compound & space group & theory & unit cell volume [Å³] & number of formula units Z \\
\hline
IrNdZr & Pnma, no. 62 & DFT-r2SCAN & 282.0 & 4 \\